monoclinic Ta3TiP4 (C2) by DFT-r2SCAN -> unit cell volume 251.1 Å³, number of formula units Z 2
cubic VSi (P213) by BEEF-vdW -> cell volume 105.8 Å³, number of atoms in the cell 8
orthorhombic TiSnO4 (Cmmm) by PET-OMat-S+D3(BJ) (machine-learned potential) -> unit cell volume 137.6 Å³, number of formula units Z 2
LiLaSb (F-43m) by DFT-r2SCAN -> unit-cell volume (Z = 4) 311.0 Å³
orthorhombic MoB2O6 (Pmn21) by DFT-r2SCAN -> conventional cell volume 238.3 Å³, number of formula units Z 2
ZnTe by DFT (LDA) -> cell volume 218.7 Å³, number of formula units Z 4, volume per atom 27.34 Å³
TaRu3Co2 (P-6m2) by r2SCAN+rVV10 -> unit cell volume 80.45 Å³, number of atoms in the cell 6
rhombohedral Bi2AsTe (R-3m) by DFT-r2SCAN -> unit cell volume (hexagonal axes) 361.6 Å³, number of formula units Z 3, volume per atom 30.13 Å³
tetragonal SnGeO4 (P-421m) by SevenNet-l3i5 (machine-learned potential) -> unit cell volume 133.9 Å³, number of formula units Z 2, volume per atom 11.16 Å³
In8Te2Se5S (Pm) by MACE-MPA-0+D3(BJ) (machine-learned potential) -> unit-cell volume 499.6 Å³, number of atoms in the cell 16
rhombohedral Sb2Te3 (R-3m) by PBE+D2 -> unit-cell volume (hexagonal axes) 481.5 Å³, number of formula units Z 3
Pd2Cu5Au2 (C2/m) by DFT-r2SCAN -> unit cell volume 245.3 Å³, number of atoms in the cell 18
orthorhombic Ga (Cmcm) by DFT-r2SCAN -> cell volume V 72.57 Å³, number of atoms in the cell 4
rhombohedral HgMg5S4Te2 (R3) by DFT-PBEsol -> unit cell volume (hexagonal axes) 939.8 Å³, number of formula units Z 3
tetragonal LaCoGe3 (I4mm) by DFT-HSE06 -> cell volume (Z = 2) 183.1 Å³, volume per atom 18.31 Å³
tetragonal SnAs2S2Te2 (I-4m2) by PET-MAD-S 1.6 (machine-learned potential) -> cell volume V (Z = 2) 354.7 Å³
orthorhombic TlReO4 (Pnma) by r2SCAN+rVV10 -> volume of the conventional unit cell (Z = 4) 406.6 Å³, volume per atom 16.94 Å³
tetragonal AlBP2 (P-4m2) by DFT-PBEsol -> conventional cell volume 63.02 Å³, number of formula units Z 1
rhombohedral In4Se3S (R3m) by rVV10 -> cell volume (hexagonal axes) 714.1 Å³, number of formula units Z 3
RbCeRuH6 (F-43m) by DFT-r2SCAN -> conventional cell volume 447.1 Å³, number of atoms in the cell 36, volume per atom 12.42 Å³
gamma-Co2SiO4 by rigid-ion Morse (force field) -> unit-cell volume (Z = 8) 542.8 Å³, volume per atom 9.694 Å³
BaGd2CoO5 (Immm) by r2SCAN+U -> unit cell volume (Z = 2) 256.3 Å³, volume per atom 14.24 Å³
russellite Bi2WO6 by PBE0 -> volume of the conventional unit cell 507.6 Å³, number of formula units Z 4
monoclinic HfTiS4 (Pc) by MACE-MPA-0 (machine-learned potential) -> volume of the unit cell 223.4 Å³, number of formula units Z 2, volume per atom 18.62 Å³